First-principles data

[r2SCAN+rVV10] LiBa2GaS4 (space group P21/m), at 300 K: lattice thermal conductivity (kL) = 0.98 W/m-K, κL (isotopically pure) = 0.99 W/m-K, lattice thermal conductivity at a crystallite size of 100 nm = 0.83 W/m-K, thermal diffusivity due to phonons = 0.63 mm²/s, isochoric volumetric heat capacity = 1.54 MJ/(m³ K), anharmonic phonon linewidth as a percentage of phonon frequency (weighted by heat capacity) = 5.1
[r2SCAN+rVV10] AlSr2GeP (space group #11), calculated at 300 K: lattice thermal conductivity (kL) = 2.6 W/m-K, κL (isotopically pure) = 2.7 W/m-K, lattice thermal conductivity at a crystallite size of 100 nm = 1.9 W/m-K, thermal diffusivity due to phonons = 1.9 mm²/s, isochoric volumetric heat capacity = 1.36 MJ/(m³ K), anharmonic phonon linewidth as a percentage of phonon frequency (weighted by heat capacity) = 1.5
[r2SCAN+rVV10] Bi2Te3 (space group P-3m1), at 300 K: lattice thermal conductivity (kL) = 2.0 W/m-K, κL (isotopically pure) = 2.0 W/m-K, lattice thermal conductivity at a crystallite size of 100 nm = 1.3 W/m-K, thermal diffusivity due to phonons = 1.7 mm²/s, isochoric volumetric heat capacity = 1.15 MJ/(m³ K), anharmonic phonon linewidth as a percentage of phonon frequency (weighted by heat capacity) = 2.0; vs measured: Bi2Te3 (phase not stated): thermal conductivity = 1.6 W/(m K) (lattice part, n-type and p-type)
[r2SCAN] InBiSr2O6 (space group #14), calculated at 600 K: lattice thermal conductivity along the a axis = 1.9 W/m-K, κ_lat (b axis) = 1.9 W/m-K, lattice thermal conductivity along the c axis = 2.0 W/m-K
[r2SCAN] Y2BaGe3O10 (space group #11), calculated at 300 K: lattice thermal conductivity along the a axis = 3.3 W/m-K, κ_lat (b axis) = 2.5 W/m-K, lattice thermal conductivity along the c axis = 3.3 W/m-K
[r2SCAN] CrAsTe (space group #29), calculated at 600 K: lattice thermal conductivity along the a axis = 6.8 W/m-K, κ_lat (b axis) = 6.3 W/m-K, lattice thermal conductivity along the c axis = 7.1 W/m-K
[r2SCAN] WScN3 (space group #11), calculated at 600 K: lattice thermal conductivity along the a axis = 6.4 W/m-K, κ_lat (b axis) = 9.8 W/m-K, lattice thermal conductivity along the c axis = 6.1 W/m-K
[r2SCAN] hexagonal Al2BaO4 (space group #173), calculated at 300 K: lattice thermal conductivity (kL) = 1.4 W/m-K, κL (isotopically pure) = 1.4 W/m-K, lattice thermal conductivity at a crystallite size of 100 nm = 1.4 W/m-K, thermal diffusivity due to phonons = 0.71 mm²/s, isochoric volumetric heat capacity = 1.97 MJ/(m³ K), anharmonic phonon linewidth as a percentage of phonon frequency (weighted by heat capacity) = 5.6
[r2SCAN+rVV10] CdI2-type HfS2, calculated at 600 K: lattice thermal conductivity along the a axis = 8.6 W/m-K, κ_lat (b axis) = 8.6 W/m-K, lattice thermal conductivity along the c axis = 1.4 W/m-K
[r2SCAN] Co2Ge (space group #62), calculated at 300 K (remark: metallic, and in good metals electrons carry most of the heat; the lattice part leaves out scattering by electrons, so may be too high): lattice thermal conductivity along the a axis = 3.2 W/m-K, κ_lat (b axis) = 5.4 W/m-K, lattice thermal conductivity along the c axis = 4.2 W/m-K
[r2SCAN+rVV10] GeSb2Se4 (space group #160), calculated at 300 K: lattice thermal conductivity along the a axis = 1.8 W/m-K, κ_lat (b axis) = 1.8 W/m-K
[r2SCAN] FeWSi (space group #216), calculated at 600 K: lattice thermal conductivity (kL) = 18 W/m-K, κL (isotopically pure) = 18 W/m-K, lattice thermal conductivity at a crystallite size of 100 nm = 10 W/m-K, thermal diffusivity due to phonons = 6.2 mm²/s, isochoric volumetric heat capacity = 2.85 MJ/(m³ K), anharmonic phonon linewidth as a percentage of phonon frequency (weighted by heat capacity) = 0.69
[r2SCAN+U] In2NiBiO6 (space group #146), calculated at 300 K (remark: metallic, and in good metals electrons carry most of the heat; the lattice part leaves out scattering by electrons, so may be too high): lattice thermal conductivity (kL) = 4.1 W/m-K, κL (isotopically pure) = 4.1 W/m-K, lattice thermal conductivity at a crystallite size of 100 nm = 2.4 W/m-K, thermal diffusivity due to phonons = 1.5 mm²/s, isochoric volumetric heat capacity = 2.71 MJ/(m³ K), anharmonic phonon linewidth as a percentage of phonon frequency (weighted by heat capacity) = 4.2
[r2SCAN] MoCa2O5 (space group #5), calculated at 300 K: lattice thermal conductivity (kL) = 5.0 W/m-K, κL (isotopically pure) = 5.0 W/m-K, lattice thermal conductivity at a crystallite size of 100 nm = 3.5 W/m-K, thermal diffusivity due to phonons = 2.3 mm²/s, isochoric volumetric heat capacity = 2.12 MJ/(m³ K), anharmonic phonon linewidth as a percentage of phonon frequency (weighted by heat capacity) = 2.4
[r2SCAN+rVV10] ZnK4P2 (space group #166), calculated at 300 K: lattice thermal conductivity along the a axis = 1.7 W/m-K, κ_lat (b axis) = 1.7 W/m-K, lattice thermal conductivity along the c axis = 1.4 W/m-K
[r2SCAN+U] NiBi2O6 (space group #136), calculated at 300 K: lattice thermal conductivity (kL) = 11 W/m-K, κL (isotopically pure) = 11 W/m-K, lattice thermal conductivity at a crystallite size of 100 nm = 6.7 W/m-K, thermal diffusivity due to phonons = 4.2 mm²/s, isochoric volumetric heat capacity = 2.60 MJ/(m³ K), anharmonic phonon linewidth as a percentage of phonon frequency (weighted by heat capacity) = 1.3
[r2SCAN] ZnBaP2O7 (space group #2), calculated at 600 K: lattice thermal conductivity along the a axis = 1.3 W/m-K, κ_lat (b axis) = 0.74 W/m-K, lattice thermal conductivity along the c axis = 1.1 W/m-K
[r2SCAN+U] CrScCu2O4 (space group #164), calculated at 600 K: lattice thermal conductivity along the a axis = 12 W/m-K, κ_lat (b axis) = 12 W/m-K, lattice thermal conductivity along the c axis = 18 W/m-K
[r2SCAN+rVV10] VRbP2S7 (space group #5), calculated at 600 K: lattice thermal conductivity (kL) = 0.54 W/m-K, κL (isotopically pure) = 0.54 W/m-K, lattice thermal conductivity at a crystallite size of 100 nm = 0.53 W/m-K, thermal diffusivity due to phonons = 0.32 mm²/s, isochoric volumetric heat capacity = 1.67 MJ/(m³ K), anharmonic phonon linewidth as a percentage of phonon frequency (weighted by heat capacity) = 7.5
[r2SCAN] Sn2Ni2NbSc (space group #160), calculated at 300 K: lattice thermal conductivity (kL) = 12 W/m-K, κL (isotopically pure) = 12 W/m-K, lattice thermal conductivity at a crystallite size of 100 nm = 6.8 W/m-K, thermal diffusivity due to phonons = 5.5 mm²/s, isochoric volumetric heat capacity = 2.12 MJ/(m³ K), anharmonic phonon linewidth as a percentage of phonon frequency (weighted by heat capacity) = 0.60
[r2SCAN] ordered Sr3.5Ca0.5PdO6 (space group #155), calculated at 300 K: lattice thermal conductivity along the a axis = 3.7 W/m-K, κ_lat (b axis) = 3.7 W/m-K, lattice thermal conductivity along the c axis = 4.8 W/m-K
[r2SCAN+rVV10] Pt2CsSe3 (space group #166), calculated at 300 K: lattice thermal conductivity along the a axis = 3.4 W/m-K, κ_lat (b axis) = 3.4 W/m-K, lattice thermal conductivity along the c axis = 0.62 W/m-K
[r2SCAN] Zn2MgP2 (space group #164), calculated at 300 K: lattice thermal conductivity (kL) = 3.4 W/m-K, κL (isotopically pure) = 3.5 W/m-K, lattice thermal conductivity at a crystallite size of 100 nm = 2.5 W/m-K, thermal diffusivity due to phonons = 1.5 mm²/s, isochoric volumetric heat capacity = 2.21 MJ/(m³ K), anharmonic phonon linewidth as a percentage of phonon frequency (weighted by heat capacity) = 4.6
[r2SCAN+rVV10] VCr3GaTe8 (space group #160), calculated at 300 K (remark: metallic, and in good metals electrons carry most of the heat; the lattice part leaves out scattering by electrons, so may be too high): lattice thermal conductivity along the a axis = 1.3 W/m-K, κ_lat (b axis) = 1.3 W/m-K, lattice thermal conductivity along the c axis = 1.5 W/m-K
[r2SCAN+rVV10] SrUP2S8 (space group P42/mbc), at 300 K: lattice thermal conductivity along the a axis = 1.4 W/m-K, κ_lat (b axis) = 1.4 W/m-K, lattice thermal conductivity along the c axis = 2.3 W/m-K
[r2SCAN+rVV10] BeHg2Te3 (space group #36), calculated at 300 K: lattice thermal conductivity (kL) = 0.72 W/m-K, κL (isotopically pure) = 0.72 W/m-K, lattice thermal conductivity at a crystallite size of 100 nm = 0.45 W/m-K, thermal diffusivity due to phonons = 0.55 mm²/s, isochoric volumetric heat capacity = 1.30 MJ/(m³ K), anharmonic phonon linewidth as a percentage of phonon frequency (weighted by heat capacity) = 4.6
[r2SCAN] MoTeO6 (space group #148), calculated at 300 K: lattice thermal conductivity (kL) = 21 W/m-K, κL (isotopically pure) = 21 W/m-K, lattice thermal conductivity at a crystallite size of 100 nm = 14 W/m-K, thermal diffusivity due to phonons = 8.2 mm²/s, isochoric volumetric heat capacity = 2.50 MJ/(m³ K), anharmonic phonon linewidth as a percentage of phonon frequency (weighted by heat capacity) = 1.8
[r2SCAN] Al2SeO6 (space group #58), calculated at 600 K: lattice thermal conductivity (kL) = 11 W/m-K, κL (isotopically pure) = 11 W/m-K, lattice thermal conductivity at a crystallite size of 100 nm = 8.3 W/m-K, thermal diffusivity due to phonons = 2.9 mm²/s, isochoric volumetric heat capacity = 3.88 MJ/(m³ K), anharmonic phonon linewidth as a percentage of phonon frequency (weighted by heat capacity) = 1.8
[r2SCAN] CrAg6SiO8 (space group #141), calculated at 300 K: lattice thermal conductivity (kL) = 1.1 W/m-K, κL (isotopically pure) = 1.1 W/m-K, lattice thermal conductivity at a crystallite size of 100 nm = 1.0 W/m-K, thermal diffusivity due to phonons = 0.45 mm²/s, isochoric volumetric heat capacity = 2.40 MJ/(m³ K)
[r2SCAN+rVV10] SnFeAg2Se4 (space group #31), calculated at 300 K: lattice thermal conductivity (kL) = 0.73 W/m-K, κL (isotopically pure) = 0.74 W/m-K, lattice thermal conductivity at a crystallite size of 100 nm = 0.59 W/m-K, thermal diffusivity due to phonons = 0.48 mm²/s, isochoric volumetric heat capacity = 1.54 MJ/(m³ K), anharmonic phonon linewidth as a percentage of phonon frequency (weighted by heat capacity) = 5.6
[r2SCAN] WSrON2 (space group #29), calculated at 300 K: lattice thermal conductivity along the a axis = 6.2 W/m-K, κ_lat (b axis) = 6.1 W/m-K, lattice thermal conductivity along the c axis = 5.1 W/m-K
[r2SCAN] wurtzstannite MnCu2GeS4, calculated at 300 K: lattice thermal conductivity along the a axis = 5.8 W/m-K, κ_lat (b axis) = 5.1 W/m-K, lattice thermal conductivity along the c axis = 6.1 W/m-K